First-principles data

* La$_{21}$Fe$_8$C$_{12}$Bi$_7$ (Fm$\bar{3}$m): r²SCAN sizes of spin moments (with spin-orbit coupling, Fe) 2.00 μB